First-principles data

Cd2S3TeZn2 (R3m) was studied in optB88-vdW, where its cell volume (hexagonal axes) equals 610.5 Å³, its number of formula units Z equals 3 and its volume per atom equals 25.44 Å³.

Within r2SCAN meta-GGA, AuNi2PtSi2 (P3m1) is found to have a volume of the unit cell (Z = 1) of 83.79 Å³.

Bi2O2S (I4/mmm) was studied in CHGNet 0.3.0 (machine-learned potential), where its volume of the unit cell (10 atoms) equals 181.7 Å³.

La2P2PtRh (P-6m2) was studied in MS2, where its conventional cell volume (6 atoms) equals 123.1 Å³ and its volume per atom equals 20.51 Å³.